CaZn2P2 (calcium zinc phosphide) in P-3m1 was studied in r2SCAN, where its rms displacement along one axis at 298 K (Ca) equals 0.090 Å, its rms displacement along one axis at 298 K (Zn) equals 0.096 Å and its rms displacement along one axis at 298 K (P) equals 0.080 Å.

TiTaP2 in P-3m1 was studied in r2SCAN, where its states at the Fermi level equals 0.67 per eV per atom.

Within r2SCAN+rVV10 shifted to the HSE06 gap, C8H8Br2N4O2Re in C2/c is found to have a refractive index at long wavelengths of 1.90, an electronic permittivity of 3.61, a refractive index at 589 nm of 1.90, a birefringence at long wavelengths of 0.048, a birefringence at 589 nm of 0.169 and an onset of direct absorption at 1 per μm of 1.34 eV.

the W-Ru-Ga compound WRu3Ga2 in P4/mmm was studied in r2SCAN, where its mean interband ε2 from 800 to 2500 nm equals 19.

Within r2SCAN with HSE06 band edges, a Vac_V center in beta-silver metavanadate in Cm (position 2a, x/a = 0.87, y/b = 0, z/c = 0.3) (remark: further charges may be stable) is found to have a zero phonon line (hole capture at charge -4) of 2.03 eV, a relaxation energy (hole capture at charge -4) of 0.35 eV, a mean phonon energy (hole capture at charge -4) of 33 meV, a classical barrier to nonradiative capture (hole capture at charge -4) of 2.05 eV, an emission peak if radiative (hole capture at charge -4) of 1.69 eV and an emission width at 300 K (hole capture at charge -4) of 0.34 eV.

BaZn2Sb2 (barium zinc antimonide) in Pnma was studied in HSE06 + spin-orbit coupling, where its undoped Seebeck coefficient (c, 300 K) equals 9 μV/K, its undoped Seebeck coefficient (c, 600 K) equals 25 μV/K and its undoped Seebeck coefficient (c, 900 K) equals 40 μV/K.

Within r2SCAN, the Sr-Au-Sn compound Sr2AuSn3 in Cm is found to have a mean interband ε2 from 800 to 2500 nm of 35.

Within PBEsol, a neutral Zr_Ge center in ZrTiGeSi3 in C222_1 (pure-element reservoirs, 36-atom supercell) is found to have a formation energy of 1.10 eV.

TlLaO3 (thallium lanthanum oxide) in P6_3cm was studied in r2SCAN, of the electrons alone, at long wavelengths, where its birefringence equals 0.071 and its refractive index equals 2.213.

CaMn2AsN in Cmcm was studied in r2SCAN, where its elongation of the equilibrium shape equals 1.61, its flatness of the equilibrium shape equals 1.08, its share of the equilibrium shape on its main form of face equals 66 %, its mean surface energy of the equilibrium shape equals 0.98 J/m², its formation energy of a 5 nm particle equals -0.742 eV per atom and its sphericity of the equilibrium shape equals 0.88.

Within r2SCAN, NaCuP2O7 in Cc is found to have an electron effective mass of 4.60 m_e.

monoclinic Nb2O5(111) grown on monoclinic Zn3Mo2O9(10-2) was studied in r2SCAN+rVV10 with HSE06 band edges, where its valence offset (film less substrate) equals -0.81 eV and its conduction offset (film less substrate) equals -1.11 eV.